DFT results

La8As4Sb3P (I4/mmm); DFT-PBEsol; unit cell volume: 965.8 Å³; number of atoms in the cell: 32
Li₃LuSc₂Te₆ (P3̄1m); DFT (LDA); unit cell volume: 291.6 Å³; number of atoms in the cell: 12